Calculated properties

## ordered ZrSe$_{0.5}$S$_{1.5}$ in C2/m, monoclinic, at 300 K
r²SCAN+rVV10 results
median heat-carrier MFP: 69 nm
v$_{median}$ of heat-carrying phonons: 3.3 km/s
median τ$_{ph}$ (heat carriers): 26 ps

## In$_{2}$Ga$_{4}$O$_{9}$ in P6$_{3}$/mcm, hexagonal
r2SCAN results
mass density: 6.55 g/cm^3
E$_{hull}$ (compound itself excluded from the hull): 25 meV/atom
energy of cohesion: 4.77 eV atom⁻¹

## NbSi$_{5}$C$_{6}$ in P$\bar{4}$m2, tetragonal
PBEsol results
electronic DOS in a window of about ±0.4 eV centered on the Fermi energy: 0.231 states/eV per atom
isotropic shear modulus μ (Hill approximation): 116.1 GPa
Hill Young's modulus E$_{H}$: 295.0 GPa
C$_{11}$: 445.1 GPa
C$_{12}$: 41.78 GPa
C$_{13}$: 146.9 GPa

## LuRuGe in Pnma, orthorhombic
r2SCAN results
remark: metallic, and in good metals electrons carry most of the heat
K/G: 2.75
longitudinal wave speed c$_{L}$: 4.42 km/s
speed of sound (transverse waves): 2.19 km/s
average sound velocity: 2.46 km/s
T$_{Debye}$: 280 K
lower limit of lattice thermal conductivity: 0.72 W/(m·K)

## Ga$_{5}$Al$_{3}$N$_{7}$P in Cm, monoclinic, point defect In$_{\mathrm{Al}}$ (site 2 of 3), 1 in 6
PBEsol results
electronic DOS in a window of about ±0.4 eV centered on the Fermi energy: 0.022 states/eV per atom

## K$_{2}$NaInP$_{2}$ in C2/c, monoclinic, point defect C$_{\mathrm{P}}$, 1 in 8
DD-RSH-CAM results
net spin magnetic moment per cell: 1 Bohr magnetons
maximum local spin moment: 0.374 Bohr magnetons

## Mg$_{2}$Sc$_{3}$Pt$_{3}$ in P6$_{3}$/mcm, hexagonal
PBEsol results
electronic DOS in a window of about ±0.4 eV centered on the Fermi energy: 0.701 states/eV per atom

## Rb$_{3}$RuO$_{3}$ in Cmcm, orthorhombic, 99Ru Mössbauer spectrum
r2SCAN results
Ru isomer shift relative to Ru metal: 0.22 mm/s
quadrupole coupling eQV_zz at the Ru site: -1.55 mm/s
V$_{zz}$ at the Ru nucleus: -20.0 ×10²¹ V/m²
Ru-site field-gradient asymmetry parameter: 0.45